First-principles data

crystal & symmetry & case & theory & isomer shift against CaSnO3 or SnO2 (Sn) [mm/s] \\
\hline
Ti5GaSn3 & P63/mcm & 119Sn Mössbauer spectrum & r2SCAN meta-GGA & 1.69 \\